First-principles data

| formula | space group | theory | result |
|---|---|---|---|
| Ag2CuAsS4 | Pmn2_1 | r2SCAN | density 4.79 g cm⁻³; energy above the convex hull of competing phases 25 meV per atom; cohesive energy 3.22 eV/atom |
| YIr4B4 | P4_2/n | r2SCAN | density 13.1 g cm⁻³ |
| LiMgTi4V2N8 | C222 | PBEsol | density 5.10 g cm⁻³; energy above the convex hull of competing phases 49 meV per atom; density of states at the Fermi energy 0.32 per eV per atom |
| Y2AsBi | P4/mmm | r2SCAN | density 6.795 g cm⁻³; mean nearest-neighbour distance 3.043 angstrom; a-axis lattice constant 4.304 angstrom; lattice parameter c 6.091 angstrom; mean distance between the bismuth site and the 6 closest atoms 3.044 angstrom |